{"formula": "Hf5PtZn4", "sg": "P4/mmm, tetragonal", "xc": "r2SCAN", "unit cell volume (10 atoms) [Å³]": 177.6}
{"formula": "zinc-blende HgSe", "sg": "F-43m", "xc": "MACE-MPA-0 (machine-learned potential)", "unit cell volume [Å³]": 248.9, "number of atoms in the cell": 8, "volume per atom [Å³]": 31.11}